Simulation summary

Formula; Space group; Case; Theory; Result
Bi4CuTe7; P-3m1; -; r2SCAN+rVV10; states at the Fermi level 0.57 per eV per atom
GaGeNb6; Pm-3; -; r2SCAN meta-GGA; "permittivity at 633 nm (ε1) 2.0; permittivity at 633 nm (ε2) 26"
AgLuPd2; P4/mmm; with the lattice vectors of ScPd2Ag; r2SCAN meta-GGA; "density of states within about 0.2 eV of the Fermi level 0.408 states/eV per atom; mean Fermi velocity 2.835 10⁵ m/s"
Zr2TaPt; P4/mmm; -; r2SCAN meta-GGA; "permittivity at 633 nm (ε1) -9.3; permittivity at 633 nm (ε2) 24"